DFT results

Task: estimate the LDA result for Au$_{6}$Sb$_{3}$Te$_{2}$Se (Cm) (remark: doubtful: it includes the strain energy of another functional's geometry).
Answer: enthalpy of mixing ΔH$_{mix}$ from the R3m end members Au$_{2}$SbTe and Au$_{2}$SbSe 3.372 meV atom⁻¹